Simulation summary

wurtz-stannite Ag$_{2}$CdSnS$_{4}$
functional: r2SCAN+rVV10 and r2SCAN
remark: signs depend on the cell's orientation
d15 coefficient: -18.8 pC/N
d24 coefficient: -21.4 pC/N
d31 coefficient: -3.6 pC/N
d32 coefficient: -9.1 pC/N
d33 coefficient: 11.6 pC/N

monoclinic Ag$_{2}$TeSe$_{2}$S in Cc, monoclinic
functional: r2SCAN+rVV10
m$_{e}$* (DOS): 0.57 m₀
effective DOS N$_{c}$ (T = 300 K): 1.1e+19 cm^-3
energy difference between the first and second conduction bands: 0.42 eV
hole effective mass m$_{p}$*: 0.58 m₀
density-of-states mass m$_{d}$* for holes: 0.76 m₀
valence-band effective DOS at 300 K: 1.7e+19 cm^-3